Simulation summary

Na₆Zn(SO₄)₄·2H₂O (P1̄, no. 2) / r2SCAN / energy above hull: 0.0 meV/atom / cohesive energy: 4.17 eV/atom / density: 2.79 g/cm³
Mg₃CaGeN₄ (I4₁/a, no. 88) / r2SCAN / energy above hull: 0.0 meV/atom / cohesive energy: 4.26 eV/atom / density: 3.52 g/cm³
Sr2WN3 (P-1) / r2SCAN / energy above hull: 31 meV/atom / cohesive energy: 5.41 eV/atom / density: 6.42 g/cm³ / formation energy with spin-orbit coupling: -1.079 eV/atom
cobalt sulfoantimonide (CoSbS) (P2₁3, no. 198) / r2SCAN / energy above hull: 21 meV/atom / cohesive energy: 3.76 eV/atom / density: 7.12 g/cm³ / formation energy with spin-orbit coupling: -0.348 eV/atom [observed: density = 7.08 g/cm³ (ullmannite type, high-pressure modification, 298 K, X-ray density)]